Computed values

[r²SCAN+rVV10] Tl2SbBr5 (No. 5): effective mass of electrons along the crystallographic b axis = 0.13 m₀, conduction-band effective mass at 2° from the c axis = 7.2 m₀